| crystal | symmetry | functional | result | measured |
|---|---|---|---|---|
| monoclinic francium yttrium fluoride Fr₃YF₇ | Cm | r2SCAN + SOC | MCA constant 0.0063 MJ/m³; magnetic anisotropy energy (MAE) 0.0052 meV per magnetic atom | - |
| tetragonal V-Pd-Al compound VPd₄Al | P4/mmm | r2SCAN + SOC | MCA constant 0.18 MJ/m³; magnetic anisotropy energy (MAE) 0.097 meV per magnetic atom | - |
| tetragonal calcium manganese iron carbide CaMnFeC₂ | I4̄m2 | r2SCAN + SOC | MCA constant 1.22 MJ/m³; magnetic anisotropy energy (MAE) 0.23 meV per magnetic atom; magnetocrystalline anisotropy field μ₀H_A 5.8 T; magnetic hardness parameter κ 2.35; theoretical limit of the magnetic energy product (BH)_max 55 kJ/m³; spin magnetization 0.53 T | - |
| tetragonal Fe-Rh-Ir compound Fe₂Rh₉Ir | P4/mmm | r2SCAN + SOC | MCA constant -1.77 MJ/m³; magnetic anisotropy energy (MAE) -0.90 meV per magnetic atom | - |
| La3FeAl3Si2 | P-62m | r2SCAN + SOC | MCA constant -0.55 MJ/m³; magnetic anisotropy energy (MAE) -0.68 meV per magnetic atom | - |
| tetragonal rhodium copper germanide Rh₄Cu₃Ge | I4/mmm | r2SCAN + SOC | MCA constant 0.067 MJ/m³; spin magnetization 0.15 T | - |
| monoclinic sodium magnesium manganese oxide Na₂MgMnO₄ | P2/m | r2SCAN + SOC | MCA constant 0.099 MJ/m³; magnetic anisotropy energy (MAE) 0.050 meV per magnetic atom | - |
| rhombohedral tantalum vanadium selenide TaV₃Se₈ | R3̄m | r2SCAN + SOC | MCA constant -1.85 MJ/m³; magnetic anisotropy energy (MAE) -1.0 meV per magnetic atom; spin magnetization 0.18 T | - |
| CrPt9In2 | P4/mmm | r2SCAN + SOC | MCA constant -0.035 MJ/m³; magnetic anisotropy energy (MAE) -0.041 meV per magnetic atom | - |
| hexagonal Co-Pd-Pt compound CoPd₂Pt₆ | P6̄m2 | r2SCAN + SOC | MCA constant 3.42 MJ/m³; magnetic anisotropy energy (MAE) 2.9 meV per magnetic atom | - |
| tetragonal Ti-Mn-Pt compound TiMn₄Pt₁₅ | P4/mmm | r2SCAN + SOC | MCA constant -0.71 MJ/m³; magnetic anisotropy energy (MAE) -0.33 meV per magnetic atom; spin magnetization 0.73 T | - |
| paraelectric hexagonal YMnO3 | P63/mmc | r2SCAN + SOC | MCA constant -1.41 MJ/m³; magnetic anisotropy energy (MAE) -0.55 meV per magnetic atom | YMnO3 (hexagonal, P63cm): magnetic anisotropy constant -3.2 MJ/m³ (single crystal, uniaxial K1, derived assuming g = 2.0 and very small K2, antiferromagnetic resonance) |
| tetragonal V-Fe compound V₂Fe₃ | I4/mmm | r2SCAN + SOC | MCA constant -0.70 MJ/m³; magnetic anisotropy energy (MAE) -0.054 meV per magnetic atom; spin magnetization 0.72 T | - |
| trigonal Zn₂Mn₄CN | P3̄m1 | r2SCAN + SOC | MCA constant 0.43 MJ/m³; magnetic anisotropy energy (MAE) 0.062 meV per magnetic atom | - |
| monoclinic magnesium cobalt oxide MgCo₃O₆ | C2 | r2SCAN + SOC | MCA constant 0.40 MJ/m³; magnetic anisotropy energy (MAE) 0.24 meV per magnetic atom | - |
| tetragonal rubidium manganese tin sulfide Rb₂MnSnS₄ | I4̄ | r2SCAN + SOC | MCA constant -0.055 MJ/m³; magnetic anisotropy energy (MAE) -0.078 meV per magnetic atom | - |
| TiCrB3 | Cmcm | r2SCAN + SOC | MCA constant 0.18 MJ/m³; magnetic anisotropy energy (MAE) 0.048 meV per magnetic atom | - |
| trigonal Ni-Ir compound NiIr₂ | P3̄m1 | r2SCAN + SOC | MCA constant 2.93 MJ/m³; magnetic anisotropy energy (MAE) 0.72 meV per magnetic atom | - |
| triclinic C₄H₂₀MnN₄O₁₈V₆ | P1̄ | r2SCAN + SOC | MCA constant 0.014 MJ/m³; magnetic anisotropy energy (MAE) 0.044 meV per magnetic atom; spin magnetization 0.11 T | - |
| ScZrCo2 | P4/mmm | r2SCAN + SOC | MCA constant 0.089 MJ/m³; magnetocrystalline anisotropy field μ₀H_A 1.0 T; magnetic hardness parameter κ 1.55; theoretical limit of the magnetic energy product (BH)_max 9 kJ/m³; spin magnetization 0.22 T | - |
| monoclinic Rh-Pt compound Rh₃Pt₇ | C2/m | r2SCAN + SOC | MCA constant 1.09 MJ/m³; magnetic anisotropy energy (MAE) 0.34 meV per magnetic atom; magnetocrystalline anisotropy field μ₀H_A 6.5 T; magnetic hardness parameter κ 2.80; theoretical limit of the magnetic energy product (BH)_max 35 kJ/m³; spin magnetization 0.42 T | - |
| tetragonal Nb-Fe-Rh-Ir compound NbFeRhIr | I4̄m2 | r2SCAN + SOC | MCA constant 1.83 MJ/m³; magnetic anisotropy energy (MAE) 0.66 meV per magnetic atom | - |
| tetragonal Nb-V-Ga compound NbV₂Ga₄ | I4/mmm | r2SCAN + SOC | MCA constant -0.21 MJ/m³; magnetic anisotropy energy (MAE) -0.069 meV per magnetic atom | - |
| orthorhombic sodium manganese palladium oxide NaMnPdO₄ | Imma | r2SCAN + SOC | MCA constant 1.39 MJ/m³; magnetic anisotropy energy (MAE) 0.72 meV per magnetic atom | - |